r2SCAN meta-GGA run on Zr6Bi2P in P-62m finished: theoretical energy gap = 0.00 eV
HSE06 hybrid DFT run on W4Mn3 in R-3m, in the W4Mo3 lattice finished: theoretical energy gap = 0.00 eV
r2SCAN meta-GGA run on BaTm2CuO5 in Pnma (remark: 4f levels left out) finished: theoretical energy gap = 1.59 eV
HSE06 hybrid DFT run on SmEr3S6 in P21/m (remark: 4f levels left out) finished: theoretical energy gap = 1.83 eV
r2SCAN meta-GGA run on LiSc2Cl6 in R3 finished: theoretical energy gap = 0.93 eV
HSE06 hybrid DFT run on K4I3Cl in Cmmm finished: theoretical energy gap = 4.86 eV
HISS run on Zn4NiAuGa2 in P4/mmm, on the lattice of Zn4NiCuGa2 finished: theoretical energy gap = 0.00 eV
DFT (PBEsol) run on CoNiCuAl2 in P3m1 finished: theoretical energy gap = 0.00 eV
r2SCAN meta-GGA run on BaThWN4 in P21/m finished: theoretical energy gap = 2.71 eV
HSE06 hybrid DFT run on KMgPO4 in P21/c finished: theoretical energy gap = 6.48 eV
LAK run on Al4CO4 in Cmc21, sheared by +4.5% between the [010] and [100] axes finished: theoretical energy gap = 4.41 eV
HSEsol run on MgO finished: theoretical energy gap = 6.38 eV [lab value: band gap 7.8 eV (direct)]
HSE06 hybrid DFT run on RbMg4P3 in R-3m finished: theoretical energy gap = 1.88 eV
HISS run on W2Pt4Ni3 in C2/m, +2.4% [100] uniaxial strain, lateral dimensions fixed finished: theoretical energy gap = 0.00 eV
r2SCAN meta-GGA run on La2Pd2GeP in P-6m2 finished: theoretical energy gap = 0.00 eV
HSE06 hybrid DFT run on CsKWF6 in P-31c finished: theoretical energy gap = 2.10 eV
HSE06 hybrid DFT run on HfPdAu4 in C2/m finished: theoretical energy gap = 0.00 eV
PBEsol+DMFT run on Zr4Pt2NiPd in Pm finished: theoretical energy gap = 0.00 eV
HSE06 hybrid DFT run on RbSrHgBi in F-43m finished: theoretical energy gap = 1.17 eV
DD-RSH-CAM with spin-orbit coupling run on HgMoO4 in C2/c finished: theoretical energy gap = 4.45 eV
DFT (PBEsol) run on CuAlSe2(11-20) slab in R3m, 7.9 Å thick layer finished: theoretical energy gap = 1.07 eV [lab value: bulk CuAlSe2 (chalcopyrite, I-42d): band gap 2.65 eV (110 K)]
r2SCAN meta-GGA run on Zr2Mn3Al in R-3m finished: theoretical energy gap = 0.00 eV
HSE06 hybrid DFT run on Ag3RhCl2F6 in C2/m finished: theoretical energy gap = 0.00 eV
DFT-LDA run on Zn2In3 in P-3m1 finished: theoretical energy gap = 0.00 eV
HSE06 hybrid DFT run on BaPb3Se4 in Cmmm finished: theoretical energy gap = 1.31 eV
HSE06 hybrid DFT run on YScAlN3 in P3m1, +2% uniaxial strain along [0001] finished: theoretical energy gap = 1.31 eV
HSE06 hybrid DFT run on BaLaF5 in P4/nmm finished: theoretical energy gap = 8.56 eV
HSE06 hybrid DFT run on Sc3Zn4Al2(001) slab in C2/m, 21.8 Å thick layer finished: theoretical energy gap = 0.00 eV
r2SCAN meta-GGA run on CaPd3P in P4/nmm finished: theoretical energy gap = 0.00 eV
HSE06 hybrid DFT run on SrCa2SnH2 in Cmcm finished: theoretical energy gap = 0.45 eV
r2SCAN meta-GGA run on TiCrGaC in P63mc finished: theoretical energy gap = 0.00 eV
HSE06 hybrid DFT run on Mn4N in Pm-3m, (110)-plane biaxial strain: +3%, cell clamped out of plane finished: theoretical energy gap = 0.00 eV